We ran PET-OMAD-S+D3(BJ) (machine-learned potential) on ScAlO3 (space group R32) and found that its unit cell volume (hexagonal axes, Z = 6) is 296.2 Å³.